First-principles data

Formula  Symmetry  Theory  Remark  Net magnetic moment [μB per formula unit]
PdMnThSi₂  P4₂/mmc  r2SCAN  the magnetic order is undecided  0.00